Simulation summary

Q: What does r²SCAN+rVV10 give for Tl2ThI4Cl2 (C2/m)?
A: The mean Bader basin volume (Tl) is 35.0 Å³, the mean Bader basin volume (Th) is 21.7 Å³, the mean Bader basin volume (I) is 46.9 Å³ and the mean Bader basin volume (Cl) is 32.0 Å³.